Calculated properties

AgZn4Al2 [R-3m] by DFT (r2SCAN) → product of resistivity and electron mean free path along the least favourable axis 9.05 ×10⁻¹⁶ Ω m²
Ag2BaGeAs [I4mm] by DFT (r2SCAN) → product of resistivity and electron mean free path along the least favourable axis 25.0 ×10⁻¹⁶ Ω m²
Al3PdIr2 [P4/mmm] by DFT (r2SCAN) → product of resistivity and electron mean free path along the least favourable axis 20.1 ×10⁻¹⁶ Ω m²
Y4Sr3S8 [C2/m] by r2SCAN+rVV10 → product of resistivity and electron mean free path along the least favourable axis 34.3 ×10⁻¹⁶ Ω m²
CuCoZr6 [I4/mmm] by DFT (r2SCAN) → product of resistivity and electron mean free path along the least favourable axis 22.5 ×10⁻¹⁶ Ω m², spin polarization of the current 4 %
La2Cu5Al5 [Pmmm] by DFT (r2SCAN) → product of resistivity and electron mean free path along the least favourable axis 17.8 ×10⁻¹⁶ Ω m²
Al5RuLa [P4/mmm] by DFT (r2SCAN) → product of resistivity and electron mean free path along the least favourable axis 25.7 ×10⁻¹⁶ Ω m²
MnCdAgCl6 [P-31c] by r2SCAN+U → product of resistivity and electron mean free path along the least favourable axis 113 ×10⁻¹⁶ Ω m², spin polarization of the current 100 %
Zn3Cu2Sr2 [C2/m] by DFT (r2SCAN) → product of resistivity and electron mean free path along the least favourable axis 19.6 ×10⁻¹⁶ Ω m²
Nb2V5W4 [P-1] by DFT (r2SCAN) → product of resistivity and electron mean free path along the least favourable axis 9.52 ×10⁻¹⁶ Ω m²
Cu4PtLa [P-6m2] by DFT (r2SCAN) → product of resistivity and electron mean free path along the least favourable axis 20.6 ×10⁻¹⁶ Ω m²
RhNiLa2 [Amm2] by DFT (r2SCAN) → product of resistivity and electron mean free path along the least favourable axis 21.5 ×10⁻¹⁶ Ω m²